DFT results

formula & space group & system & functional & remark & result \\
\hline
lithium niobate-type zinc metagermanate & - & chromium substitutional on zinc (Cr$_{\mathrm{Zn}}$), at the chemical potential limit most favorable to the defect & r2SCAN with HSE06 band edges & further charges may be stable & E$_f$(q = +4, E$_F$ = E$_{VBM}$) -4.54 eV; E$_f$(q = +3, E$_F$ = E$_{VBM}$) -4.35 eV; E$_f$(q = +2, E$_F$ = E$_{VBM}$) -3.88 eV; E$_f$(q = +1, E$_F$ = E$_{VBM}$) -2.81 eV \\
orthorhombic Y$_3$As$_2$Se & Immm & - & anisotropic Eliashberg theory in r2SCAN & - & superconducting transition temperature from anisotropic Eliashberg theory with the r2SCAN functional 0.0 K \\